{"compound": "Ti3W2Ru", "space_group": "P4/mmm", "method": "PBEsol", "volume of the conventional unit cell [Å³]": 90.17, "number of atoms in the cell": 6}
{"compound": "CsRb2MgBr5", "space_group": "Immm", "method": "LDA", "conventional cell volume [Å³]": 620.7, "number of atoms in the cell": 18, "volume per atom [Å³]": 34.49}
{"compound": "V64RhAl31C32", "space_group": "P-6m2", "method": "r2SCAN", "conventional cell volume (Z = 1) [Å³]": 1514, "volume per atom [Å³]": 11.83}
{"compound": "cesium monosilicide", "space_group": "I4_1/acd", "method": "r2SCAN", "cell volume V [Å³]": 2420, "number of formula units Z": 32}